crystal	space group	theory	result
V$_2$OF$_5$	Ima2	r²SCAN+U	total spin moment per formula unit 3.00 μB
SiOS	P2$_1$2$_1$2$_1$	r²SCAN+D4	net magnetisation per formula unit 0.00 Bohr magnetons
Ti$_3$ScSr$_4$O$_{12}$	Im-3m	r2SCAN meta-GGA	total spin moment 0.97 μB per formula unit
HgFeS$_4$C$_4$N$_4$	I-4	r2SCAN meta-GGA	total spin moment 4.00 μB per formula unit